DFT results

Q: What does r²SCAN+rVV10 give for a (112) slab of Be$_2$PoTe (space group P$\bar{4}$m2)?
A: The surface energy is 0.52 J/m2.

Task: estimate the r2SCAN result for a (170) slab of CuTbSi$_2$ (space group Cmcm).
Answer: surface energy 1.21 J/m2